DFT results

Task: estimate the r2SCAN+rVV10 result for Cs3NdBi2Te6 in C2/m, no. 12.
Answer: electron mass (at 3° from a) 0.33 m_e, electron mass (along b) 0.40 m_e and electron mass (at 3° from the normal to the ab plane) 4.2 m_e

Q: What does DFT (r2SCAN) give for AgNb3O8 in Ibam, no. 72?
A: The highest phonon frequency is 861 cm-1.